Calculated properties

DFT-r2SCAN gives the Mössbauer signal from 151Eu nuclei in EuFe$_{2}$B$_{6}$ in Immm a Eu isomer shift relative to EuF$_{3}$ of -5.3 mm/s, an e²qQ for Eu of 8.74 mm/s, a principal component of the electric field gradient at the europium site of 6.96 ×10²¹ V/m² and a europium electric field gradient (EFG) asymmetry parameter of 0.27.